| compound | space group | system | functional | remark | result | lab value |
|---|---|---|---|---|---|---|
| YZrGa4 | I-4m2 | - | DFT (r2SCAN) | - | V_zz(Y) 1.48 ×10²¹ V/m²; EFG asymmetry parameter η at the Y site 0.00; V_zz(Zr) -0.11 ×10²¹ V/m²; EFG asymmetry parameter η at the Zr site 0.00; absolute value of eQV_zz/h at the zirconium nucleus 0.468 MHz; position of the highest-frequency peak in the zirconium NQR spectrum 0.140 MHz | - |
| ordered K₀.₅Na₀.₅MgBi | P4mm, No. 99 | - | evGW0@r2SCAN | - | computed minimum direct energy gap 1.031 eV | - |
| Ca₂ScSe₃ | Immm, No. 71 | on the lattice of Ca2LaSe3 | DFT (PBEsol) | - | DOS near E_F (about ±0.2 eV) 0.488 states/eV per atom | - |
| YbNiAl | P-62m | - | DFT (r2SCAN) | - | Yb 5d partial density of states at the Fermi level per eV per Yb atom 0.58; Yb 4f partial density of states at the Fermi level per eV per Yb atom 1.32; Ni 3d partial density of states at the Fermi level per eV per Ni atom 0.58; Al 3p partial density of states at the Fermi level per eV per Al atom 0.63 | - |
| Ca₂Fe₂GaLaO₈ | Pm, No. 6 | (101) surface plane | DFT (r2SCAN) | may be polar | surface energy 1.34 J/m² | - |
| ordered Mg₀.₄Hg₀.₂Zn₀.₄Se | I-4m2, No. 119 | - | r2SCAN and r2SCAN+rVV10 | - | largest linear electro-optic coefficient 6.42 pm/V; maximum electro-optic figure of merit n³r 94.0 pm/V; maximum electro-optic figure of merit n³r/ε (ε along the field) 8.48 pm/V | - |
| GaO₆Sr₂Ta | Fm-3m, No. 225 | - | DFT (r2SCAN) | - | energy spacing of the two uppermost valence bands 0.00 eV | - |
| BiMnO(PO4) | P-1 | - | r2SCAN+U | - | Mn-projected spin moment magnitude from a calculation with spin-orbit coupling 4.21 μ_B | - |
| C₃Hf₂Mo₂N | Pmmm, No. 47 | - | PET-OMAD-S (machine-learned potential) | - | softest optical mode frequency at q = 0 (negative if unstable) 100.2 1/cm | - |
| F₇LiSb₂ | Pnma, No. 62 | - | r2SCAN+rVV10 | - | intralayer electron effective mass 1.0 m_0; DOS effective mass m_d* of the conduction band 0.77 m_0; effective DOS N_c (T = 300 K) 1.7e+19 per cm³; energy separation between the two lowest conduction bands 0.19 eV; hole eff. mass 2.5 m_0; in-plane effective mass of holes 7.5 m_0 | - |
| LaNi₁₀Y | Pmmm, No. 47 | - | DFT (r2SCAN) | - | Ni–Ni nearest-neighbor distance 2.40 Å; shortest Y–Ni distance 2.80 Å; shortest La–Ni distance 2.85 Å | - |
| Zr3TiN4 | R-3m | - | DFT (r2SCAN) | - | net spin moment 0.00 μ_B/atom | - |
| BaPdBi | P-6m2 | - | r2SCAN+rVV10 | - | average Ba Bader charge 1.31 e; average Pd Bader charge -0.73 e; average Bi Bader charge -0.57 e | - |
| ordered MnBr₀.₅Cl₁.₅ | C2/m, No. 12 | - | r2SCAN+U+rVV10 | - | energy above the hull (EAH) 4 meV per atom; ρ 3.41 g/cm^3 | - |
| Fd-3m LiGa(110) on F-43m BP(110) | - | - | r2SCAN+rVV10 | this method failed a lab check: work of separation | ideal work of separation 1.77 J/m² | - |
| Zr4N3 | C2/m | - | DFT (r2SCAN) | - | unscreened Drude plasma energy 3.98 eV; unscreened plasma energy (minimum over polarisation directions) 3.35 eV; lowest plasmon frequency 15.16 eV; fraction of incident sunlight absorbed by an opaque specimen 40 %; luminous transmittance of a 10 nm thick film 19 %; spectral extent of optical hyperbolicity 0.00 eV | - |
| AgScSe₄Si | I-4, No. 82 | - | DFT (r2SCAN) | - | ρ 4.507 g/cm^3; average nearest-neighbour interatomic distance 2.385 Å; a 5.783 Å; c-axis length 10.94 Å; mean distance d_avg of the 4 nearest atoms from the Sc site 2.591 Å | - |
| Ta2CrCu | Fm-3m | - | GAM | - | formation energy from the elements 0.21 eV atom⁻¹ | - |
| monoclinic AlNbO₄ | - | Al vacancy (V_Al), in the growth that favours it most | r2SCAN with HSE06 band edges | further charges may be stable | formation energy for E_F in the middle of the band gap 4.53 eV | - |
| Ca₄SSe₃ | P4/mmm, No. 123 | - | hybrid DFT (HSE06) | - | optical dielectric constant 4.84; refractive index n 2.20; Δn 0.002; optical reflectivity at photon energies below E_g 0.141; electronic polarizability α_e 26.9 Å³ per formula unit | - |
| CrHf₂Rh | P4/mmm, No. 123 | - | DFT (PBEsol) | - | formation energy from the elements -0.41 eV atom⁻¹ | - |
| ordered RhGa₀.₂₅Al₀.₇₅ | P4/mmm, No. 123 | - | MACE-MPA-0 (machine-learned potential) | - | G_H 94.07 GPa; VRH Young's modulus 244.1 GPa; elastic stiffness c11 334.5 GPa; elastic stiffness c12 117.6 GPa; elastic stiffness c13 150.2 GPa; elastic stiffness c33 302.7 GPa | - |
| Cu₃S₂TaTe₂ | Cmm2, No. 35 | - | DFT (r2SCAN) | - | B/G 1.54; compressional wave velocity 3.47 km s⁻¹; transverse speed of sound 2.05 km s⁻¹; Debye-averaged speed of sound 2.27 km s⁻¹; θ_D 236 K; theoretical minimum κ_L 0.51 W/(m K) | - |
| Cu₄O₅W | P4₂nm, No. 102 | - | DFT (r2SCAN) | - | formation energy from the elements -1.19 eV atom⁻¹ | - |
| C₃₂H₂₈Cu₂N₄O₁₂ | P-1, No. 2 | - | hybrid DFT (HSE06) | - | max. abs. magnetic moment per Cu atom (within atomic spheres) 0.75 μ_B | - |
| Se₆SnTaTi | P3m1, No. 156 | - | HSE06+D3(BJ) | - | computed band gap E_g 0.00 eV | - |
| AsRh₆Sn₃Sr | P-6m2, No. 187 | - | DFT (r2SCAN) | - | a 7.506 Å; c-axis length 4.011 Å; ρ 9.638 g/cm^3; average nearest-neighbour interatomic distance 2.618 Å | - |
| Ba₃OSSe | P2₁/m, No. 11 | - | r2SCAN+rVV10 | - | bulk modulus B_0 25 GPa | - |
| Tl2NiHfO6 | R3 | - | r2SCAN+U | - | molecular-field ordering temperature 4.3 K; paramagnetic Curie temperature θ_p -4.6 K | - |
| AlMn | Pnma, No. 62 | - | DFT (r2SCAN) | - | site-projected magnetic moment of Mn 3.23 μ_B; site-projected magnetic moment of Al -0.12 μ_B | AlMn (τ, P4/mmm): ordered moment 1.94 μB (for Mn) |
| O₆Si₂Ti | C2/c, No. 15 | Si vacancy (V_Si) | r2SCAN with HSE06 band edges | - | unpaired-electron count n_unp at a net charge of +2 0.00; unpaired-electron count n_unp at a net charge of +1 1; unpaired-electron count n_unp at a net charge of 0 0.00; unpaired-electron count n_unp at a net charge of -1 1; unpaired-electron count n_unp at a net charge of -2 0.00; unpaired-electron count n_unp at a net charge of -3 1 | - |
| MgSe₃Zr | P2₁/m, No. 11 | - | r2SCAN+rVV10 | - | average Mg Bader charge 1.67 e; average Zr Bader charge 2.04 e; average Se Bader charge -1.24 e | - |